Calculated properties

r2SCAN meta-GGA run on NaAg2AlF6 (Fm-3m, No. 225), external pressure of 6 GPa finished: electron effective mass = 0.48 m_e
r²SCAN+rVV10 run on amorphous 87.6SiO2·12.4B2O3 (remark: a learned potential made the glass) finished: electronic dielectric constant = 2.13, static dielectric constant = 3.66